Calculated properties

When 1T-niobium(IV) sulfide is calculated with HSE06+D3(BJ), the unit cell volume is 53.12 Å³ and the number of formula units Z is 1.
When GeSi₆C in Pm, monoclinic is calculated with PET-OMat-S (machine-learned potential), the unit cell volume is 143.2 Å³ and the number of formula units Z is 1.
When orthorhombic GeS in Pnma is calculated with r2SCAN+D4, the unit cell volume is 174.2 Å³, the number of atoms in the cell is 8 and the volume per atom is 21.77 Å³.
We ran PBE+D3 on rock-salt indium(II) selenide in Fm-3m, cubic and found that its unit cell volume (8 atoms) is 200.9 Å³.
When Zn₂HfSnO₆ in R3, rhombohedral is calculated with PBE, the unit cell volume (hexagonal axes) is 354.1 Å³ and the number of atoms in the cell is 30.
When LiSr₃Sn in Cmcm, orthorhombic is calculated with r2SCAN+rVV10, the unit cell volume (Z = 4) is 744.0 Å³.
When Mn₁₄CrCo in P4/mmm, tetragonal is calculated with MACE-MPA-0 (machine-learned potential), the unit cell volume is 180.1 Å³, the number of formula units Z is 1 and the volume per atom is 11.26 Å³.
We ran PET-OMat-S (machine-learned potential) on YSc₂Al₂N₅ in R3m, rhombohedral and found that its unit cell volume (hexagonal axes, Z = 3) is 327.3 Å³.
When CaNiPdAl5 in Imm2 is calculated with r²SCAN, the unit cell volume is 278.7 Å³, the number of formula units Z is 2 and the volume per atom is 17.42 Å³.
When W2MoRu in Fm-3m is calculated with vdW-DF3-opt1, the unit cell volume (16 atoms) is 243.6 Å³.
We ran PET-OMAD-S (machine-learned potential) on In₂SnPb in I-4m2, tetragonal (remark: doubtful: it relaxed to a cell whose proportions differ from the given one's by over 8%) and found that its unit cell volume (Z = 2) is 216.7 Å³.
We ran PBEsol on TiRuTe in F-43m and found that its unit cell volume is 224.5 Å³ and its number of atoms in the cell is 12.
We ran r2SCAN+rVV10 on Mg3CdSe4 in Pmn21 and found that its unit cell volume is 425.8 Å³, its number of formula units Z is 2 and its volume per atom is 26.61 Å³.
When PrCdSbO in P4/nmm, tetragonal is calculated with r²SCAN, the unit cell volume (8 atoms) is 182.8 Å³.
When V₂ReTc in Fm-3m, cubic is calculated with r²SCAN, the unit cell volume (Z = 4) is 219.2 Å³.
We ran HSE06 on MgZn₂CdS₂Se₂ in Pm, monoclinic and found that its unit cell volume (8 atoms) is 188.9 Å³.